DFT results

1. Fm-3m Ag(100) on I-4 BPO4(100): r2SCAN+rVV10 with HSE06 band edges (remark: this method failed a lab check: a barrier's change between two metals on one substrate) electron injection barrier 1.84 eV, hole injection barrier 7.79 eV
2. monolayer Sb2Te3 on ZrC(100): r2SCAN+rVV10 unrelaxed W_sep 0.595 J/m², interfacial spacing 3.012 angstrom, WF of the contact 3.989 eV, vacuum-level shift ΔE_vac upon sheet adsorption 0.270 eV
3. L12 TiPd3 (Pm-3m), +3% uniaxial strain along [111], other dimensions held: PBEsol lowest q = 0 optical phonon frequency ν_opt (minus sign if imaginary) 116.8 1/cm
4. intermetallic LaY2Cu3 (P4/mmm): r2SCAN free-carrier plasma frequency 4.93 eV, root-mean-square Fermi velocity 5.50 ×10⁵ m/s, λ × ρ0 11.6 ×10⁻¹⁶ Ω m², ħω_p,min 4.13 eV, maximum plasma frequency 5.28 eV, ρ0λ along the best axis 10.2 ×10⁻¹⁶ Ω m²
5. Al5As4Sb (Imm2): vdW-DF3-opt2 mean atomic volume 24.3 Å³ per atom
6. niobium cobalt boride (Nb2CoB2) (P4/mbm), j: 0.43, double counting: fixed, bands: pbesol, kelvin: 600: PBEsol+DMFT at 600 K with J = 0.43 eV and a fixed double counting percentage of magnetic-ion-derived states at the poorer edge of the DMFT gap Eg, reported as 0 if Eg is zero or set by a wide band 0.00 %
7. intermetallic Ti2Ga (P63/mmc): r2SCANh net magnetization 0.27 Bohr magnetons per atom
8. Ti8ON7 (Fm-3m): r2SCAN temperature coefficient of resistance (TCR) at 300 K 0.45 % per K, electrical resistivity at 77 K 2.1 μΩ·cm, electrical resistivity ρ at 300 K of a 8 nm wire oriented along the most favourable of the three axes 39 μΩ·cm, current-weighted electron mean free path at 300 K 4.0 nm, Drude scattering time τ at 300 K 7.1 fs, electronic thermal conductivity from the Wiedemann–Franz law at 300 K 23 W/(m K)
9. V3Co (Pm-3n): r2SCAN (remark: without LO-TO splitting) highest-frequency Γ mode without LO–TO splitting 378 1/cm
10. Pb2O(CO3) (P212121): r2SCAN 11 component of the elastic stiffness tensor in Voigt notation 72.7 GPa, 12 component of the elastic stiffness tensor in Voigt notation 7.9 GPa, 13 component of the elastic stiffness tensor in Voigt notation 29.8 GPa, 22 component of the elastic stiffness tensor in Voigt notation 18.3 GPa, 23 component of the elastic stiffness tensor in Voigt notation 8.6 GPa, 33 component of the elastic stiffness tensor in Voigt notation 69.3 GPa
11. magnesium cobalt germanide (MgCo4Ge6) (I-42m): r2SCAN avg. Im ε_inter for λ from 800 to 2500 nm 17
12. indium sulfide (In3S4) (Fd-3m), point defect Ni_{In} (4-fold site), with 16.7% nickel: PBEsol a-axis lattice constant 10.62 angstrom, average of the 4 shortest interatomic distances from the doping site 2.262 angstrom, ΔV_atom/V_atom -9.689 %
13. scandium sulfide (Sc6S5) (C2/m): r2SCAN net magnetization 0.00 Bohr magnetons per atom
14. BaSrSeTe (R3m): M08-SO theoretical Eg^dir 4.508 eV
15. yttrium chromium vanadium oxide (Y2CrVO8) (F222): GW (G₀W₀@r2SCAN) absolute energy difference between the majority- and minority-spin CBMs 0.52 eV, spectral weight of the quasiparticle peak at the VBM 0.69, quasiparticle weight at the conduction band minimum 0.69
16. intermetallic NbMnNi6 (P4/mmm): r2SCAN rigidity modulus 98.8 GPa, Young's modulus (Y) 255 GPa, lateral contraction ratio ν 0.29, density 8.92 g cm⁻³, bulk modulus under hydrostatic loading 204 GPa, Ranganathan–Ostoja-Starzewski anisotropy index 0.62